ZnAl2Te2Se2 [C2] / r2SCAN+rVV10 / highest phonon frequency ω_max 380 cm^-1 / highest longitudinal-optic mode frequency at the Brillouin zone centre 375 cm^-1 / ⟨ωph⟩ 177 cm^-1 / ΘD from the first moment of the phonon DOS 340 K / width of the largest phonon bandgap 94 cm^-1 / vibrational zero-point energy 33.0 meV atom⁻¹
Ca₂Ir₃Ge₅ [Ibam, #72] / r2SCAN / PDOS(EF) of calcium 3d orbitals per eV per atom of Ca 0.23 / PDOS(EF) of iridium 5d orbitals per eV per atom of Ir 0.37 / PDOS(EF) of germanium 4s orbitals per eV per atom of Ge 0.040 / PDOS(EF) of germanium 4p orbitals per eV per atom of Ge 0.27
CaCr₂HfO₆ [R3, #146] / r2SCAN+SOC / orbital moment per Hf atom (M ∥ c) -0.003 μB / m_orb(Hf) for M ∥ a -0.001 μB
Li₃SbO₃ [I-43m, #217] / r2SCAN / volume 11.3 Å³ per atom